| Crystal | Symmetry | Theory | Result |
|---|---|---|---|
| monoclinic SnPtS4 | P2/m | SevenNet-l3i5+D3(BJ) (machine-learned potential) | cell volume (6 atoms) 119.8 Å³ |
| Lu4Pd3 | I4/mmm | DFT-r2SCAN | cell volume V (14 atoms) 301.3 Å³ |
| hexagonal ordered Zr0.5Ti0.5N | P-6m2 | MACE-MPA-0 (machine-learned potential) | cell volume V (4 atoms) 44.38 Å³; volume per atom 11.09 Å³ |
| hexagonal Ta3V3Ga5 | P63/mmc | DFT-PBE | conventional cell volume (22 atoms) 356.6 Å³; volume per atom 16.21 Å³ |
| orthorhombic RuNiAl2 | Cmmm | PET-MAD-S 1.6 (machine-learned potential) | conventional cell volume (16 atoms) 200.9 Å³ |
| rhombohedral Zn4S3Se | R3m | r2SCAN+rVV10 | cell volume (hexagonal axes) 482.1 Å³; number of formula units Z 3 |
| trigonal Mg6S4SeTe | P3m1 | AM05 | unit cell volume 299.3 Å³; number of formula units Z 1 |
| CsBrF2 | Pnnm | DFT-PBEsol | volume of the unit cell 218.8 Å³; number of atoms in the cell 8 |
| tetragonal BaTiPb2O6 | P4mm | DFT-r2SCAN | volume of the unit cell 147.2 Å³; number of atoms in the cell 10 |
| CaY2Sb2Te | Immm | DFT-r2SCAN | volume of the unit cell (12 atoms) 370.6 Å³; volume per atom 30.88 Å³ |
| monoclinic La3Fe2Sb6 | P21/m | DFT-r2SCAN | unit cell volume (Z = 2) 604.3 Å³ |
| tetragonal YTaO4 | P-4m2 | DFT-PBEsol | conventional cell volume 67.18 Å³; number of atoms in the cell 6 |
| trigonal HfSn2S3Se3 | P3m1 | optB88-vdW | unit-cell volume (Z = 1) 224.2 Å³ |
| hexagonal ZrReSi | P-62m | DFT-r2SCAN | cell volume (Z = 3) 144.2 Å³ |
| Zr2TiV6Mn3 | Immm | DFT-PBEsol | conventional cell volume 331.1 Å³; number of atoms in the cell 24 |
| trigonal In4Ga2P5As | P3m1 | DFT-r2SCAN | unit cell volume 291.9 Å³; number of atoms in the cell 12; volume per atom 24.32 Å³ |
| trigonal LiTiV2S4 | P-3m1 | DFT-r2SCAN | unit cell volume 126.2 Å³; number of atoms in the cell 8 |
| orthorhombic BaCr2O4 | Pmmn | DFT-r2SCAN | conventional cell volume (Z = 4) 375.8 Å³; volume per atom 13.42 Å³ |
| tetragonal RbNaAu4P2 | I-4 | DFT (LDA) | unit cell volume 450.5 Å³; number of formula units Z 2 |
| hexagonal YHfB4 | P6/mmm | DFT (LDA) | unit cell volume (6 atoms) 62.90 Å³ |
| tetragonal CoPtAl2 | P4/mmm | PET-OMat-S (machine-learned potential) | volume of the unit cell (4 atoms) 52.97 Å³ |
| tetragonal LaOCl | P4/nmm | DFT-PBEsol | cell volume 113.5 Å³; number of atoms in the cell 6 |
| W2GeSi3 | P4mm | DFT (LDA) | unit-cell volume (6 atoms) 81.59 Å³; volume per atom 13.60 Å³ |
| zinc blende ZnSe | F-43m | rSCAN | unit cell volume (8 atoms) 181.8 Å³ |
| Lu2BeB2O7 | P-421m | DFT-HSE06 | unit cell volume 224.2 Å³; number of atoms in the cell 24 |
| Si2O3Te | P21 | r2SCAN+rVV10 | volume of the unit cell 220.2 Å³; number of formula units Z 2; volume per atom 18.35 Å³ |
| GeSnO4 | Cmmm | rigid-ion Morse (force field) | conventional cell volume (12 atoms) 127.6 Å³; volume per atom 10.64 Å³ |
| cubic CuBC4N4 | P-43m | DFT-r2SCAN | unit cell volume 156.3 Å³; number of formula units Z 1 |
| Si4CSn3 | Pmm2 | DFT-PBE | volume of the unit cell (Z = 1) 179.0 Å³ |
| AuBi | P63/mmc | DFT-HSE06 | conventional cell volume (4 atoms) 102.1 Å³ |
| tetragonal YSc2As3 | I4/mmm | DFT-PBEsol | unit cell volume (Z = 2) 255.1 Å³ |
| tetragonal ordered Ba0.5Ca0.5Te | P4/mmm | TPSSh | cell volume V 155.1 Å³; number of atoms in the cell 4 |